1. RbCO2F (P21/m, monoclinic): DFT-r2SCAN electron effective mass along an axis tilted 24 degrees from [101] 0.54 m_e, effective mass of electrons in the [10−1] direction 0.68 m_e, electron effective mass along b 0.72 m_e
2. La2Rh4Sn3Ge (P-4m2): DFT-r2SCAN La-5d N(E_F) per eV per La atom 0.77, La-4f N(E_F) per eV per La atom 0.090, Rh-4d N(E_F) per eV per Rh atom 0.50, Sn-5s N(E_F) per eV per Sn atom 0.054, Sn-5p N(E_F) per eV per Sn atom 0.41, Ge-4s N(E_F) per eV per Ge atom 0.028
3. C4H5N3Se (P-1, triclinic): rVV10 mean atomic volume 10.9 A^3/atom
4. FeAu (P4/mmm, tetragonal): rSCAN (remark: doubtful: it includes the strain energy of another functional's geometry) ΔH_f 0.13 eV per atom
5. LiGa(110) grown on sodium telluride (111), coincidence cell 2: r²SCAN+rVV10 (remark: this method failed a lab check: work of separation) interface separation energy 0.513 J m-2
6. BiTiRuO6 (P312): r²SCAN and HSE06 maximum squared thickness-shear coupling factor 2.5 %, maximum e_31,f 1.43 C/m2, max. energy harvesting FoM 4.5 GPa
7. ferroelectric orthorhombic hafnium oxide (100) covered by lithium chloride (100): r²SCAN+rVV10 with HSE06 band edges valence band lineup (LiCl measured from HfO2) -0.0236 eV, conduction band lineup (LiCl measured from HfO2) 1.83 eV
8. epsilon-NbN (P63/mmc), at 1.5 GPa: DFT-r2SCAN ΔV/V -0.470 %
9. Ga2Te2Se (Cc, monoclinic): r²SCAN and r²SCAN+rVV10 static dielectric constant 11.6
10. WSi2N4/hafnium triselenide van der Waals heterostructure: HSE06 with r²SCAN's spin-orbit shift calculated bandgap of HfSe3 1.05 eV, calculated bandgap of WSi2N4 2.73 eV
11. niobium disilicide (0001) grown on LaPd3(110): r²SCAN+rVV10 interface separation energy 3.59 J m-2, shortest nearest-neighbour distance across the interface 2.29 Å, contact potential -0.09 eV
12. Y2CSe (R3m, rhombohedral), at T = 300 K: DFT-r2SCAN phononic part of the thermal conductivity 9.4 W/(m K), κ_L (isotopically pure) 9.8 W/(m K), κ_L at 100 nm grain size 6.6 W/(m K), phonon thermal diffusivity 5.1 mm²/s, volumetric specific heat at constant volume 1.84 MJ/(m³ K), specific-heat-weighted anharmonic phonon linewidth in percent of frequency 1.6
13. PdIn6Bi2 (P-62m): r²SCAN+rVV10 ΔH_f -0.12 eV per atom
14. MgZnNi4O8 (C2/m, monoclinic): r²SCAN+U avg. Bader charge (Mg) 1.76 e, avg. Bader charge (Zn) 1.37 e, avg. Bader charge (Ni) 1.42 e, avg. Bader charge (O) -1.10 e
15. Ba4CaCu2O6(CO3) (Amm2): r²SCAN+U EFG tensor eigenvalue V_zz for Ba -7.40 ×10²¹ V/m², η_Q(Ba) 0.41, Ba quadrupolar coupling magnitude 42.2 MHz, highest zero-field quadrupole resonance frequency of the Ba nuclei 21.7 MHz, EFG tensor eigenvalue V_zz for Ca 1.59 ×10²¹ V/m², η_Q(Ca) 0.74
16. ordered Sc0.5Al0.5N (P-4m2, tetragonal), under 6 GPa pressure: DFT-r2SCAN minimum optical phonon frequency ω_min at the Γ point (imaginary modes negative) 279.1 cm⁻¹, average lattice thermal conductivity at 300 K 97.20 W/(m K), lattice thermal conductivity perpendicular to the c axis at 300 K 114.8 W/(m K), κ_L,c(300 K) 62.09 W/(m K), Tr(κ_L)/3 at 300 K with zero isotopic mass variance 97.28 W/(m K)